Calculated properties

formula & space group & functional & result \\
\hline
C2H2Cl2Cu2N3 & Pnna & r2SCAN+rVV10 & volume of the unit cell 565.8 Å³; number of atoms in the cell 44; volume per atom 12.86 Å³ \\
Zr3Ir2NiZnAl2 & No. 38 & DFT-HSE06 & volume of the unit cell 299.7 Å³; number of atoms in the cell 18 \\
Ag-Cu compound AgCu5 & No. 155 & DFT-r2SCAN & volume of the unit cell (hexagonal axes, Z = 3) 224.7 Å³; volume per atom 12.48 Å³ \\
W4CrFePtCu & P-1 & DFT-r2SCAN & volume of the unit cell (Z = 10) 1170 Å³ \\
Mg-Sc-In compound MgSc2In & No. 225 & DFT (LDA) & volume of the unit cell (Z = 4) 332.6 Å³; volume per atom 20.79 Å³ \\
TiNi3GeSi3 & No. 6 & DFT-PBEsol & volume of the unit cell 103.8 Å³; number of formula units Z 1 \\
Cu2InGaO4 (copper indium gallium oxide) & No. 12 & DFT-PBEsol & volume of the unit cell 196.1 Å³; number of formula units Z 2 \\
Ga6AlN7 & I-4m2 & DFT-PBEsol & volume of the unit cell (28 atoms) 314.9 Å³ \\
HgHf2Ti & P4/mmm & DFT-r2SCAN & volume of the unit cell (Z = 1) 81.11 Å³; volume per atom 20.28 Å³ \\
RbAlTaO3F3 & No. 46 & DFT-r2SCAN & volume of the unit cell 517.0 Å³; number of formula units Z 4 \\
Sb2STe2 & No. 166 & HSE06+D3 & volume of the unit cell (hexagonal axes, 15 atoms) 439.4 Å³ \\
Au-Zr-Al compound Au2ZrAl & No. 225 & DFT-r2SCAN & volume of the unit cell (Z = 4) 288.8 Å³; volume per atom 18.05 Å³ \\
Hf-Re compound HfRe & No. 227 & DFT-PBEsol & volume of the unit cell 268.3 Å³; number of atoms in the cell 16 \\
ZrBeB (zirconium beryllium boride) & No. 187 & DFT-r2SCAN & volume of the unit cell (Z = 1) 35.25 Å³ \\
Ag3Au3O4 (silver gold oxide) & No. 166 & DFT-r2SCAN & volume of the unit cell (hexagonal axes) 496.6 Å³; number of atoms in the cell 30 \\
Be2Zn2TeSe3 & No. 6 & optB88-vdW & volume of the unit cell 173.2 Å³; number of formula units Z 1 \\
Cd2Zn2SSe3 & No. 160 & optPBE-vdW & volume of the unit cell (hexagonal axes) 624.6 Å³; number of formula units Z 3 \\
BaCuScTe3 & Cmcm & HSEsol & volume of the unit cell (Z = 4) 681.1 Å³ \\
Nb2Mo2Co3 & P3m1 & DFT-HSE06 & volume of the unit cell (7 atoms) 95.10 Å³ \\
Sr2CrOsO6 (strontium chromium osmium oxide) & No. 11 & r2SCAN+U & volume of the unit cell 238.6 Å³; number of formula units Z 2 \\
alpha-TiAu & - & HSEsol & volume of the unit cell (Z = 2) 65.04 Å³ \\
TlCuSe & P4/nmm & DFT-PBE & volume of the unit cell 145.1 Å³; number of atoms in the cell 6; volume per atom 24.19 Å³ \\
Fe4Co8GaSi3 (iron cobalt gallium silicide) & No. 166 & DFT-r2SCAN & volume of the unit cell (hexagonal axes, Z = 3) 531.4 Å³ \\
fluorite-type silicon dioxide & - & AM05 & volume of the unit cell 93.86 Å³; number of formula units Z 4 \\